First-principles data

- L10 NiPt, at 300 K: DFT-r2SCAN cubic forces at classical thermal displacements percent of harmonic 17, four phonon percent of heat carrying phonons scattering 8, tunnelling percent of conductivity 1
- 3R-Lu2CCl2, at 300 K: r2SCAN+rVV10 cubic forces at classical thermal displacements percent of harmonic 17, four phonon percent of heat carrying phonons scattering 5, tunnelling percent of conductivity 1